First-principles data

With DFT (r2SCAN), we obtain for YGaGe (Cc) a wavelength at the reflectance minimum of 420 nm and a dip reflectivity R$_{dip}$ of 46 %.
Calculations on Ca$_{2}$Cu$_{3}$AgSn$_{4}$ (P$\bar{4}$m2) with DFT (r2SCAN) yield a wavelength at the reflectance minimum of 520 nm and a dip reflectivity R$_{dip}$ of 36 %.
Calculations on Ba$_{4}$AgP (P4/mmm) with DFT (r2SCAN) yield a wavelength at the reflectance minimum of 660 nm and a dip reflectivity R$_{dip}$ of 18 %.
With DFT (r2SCAN), we obtain for Sr$_{4}$Au$_{9}$Al$_{13}$ (P$\bar{6}$m2) a wavelength at the reflectance minimum of 410 nm and a dip reflectivity R$_{dip}$ of 45 %.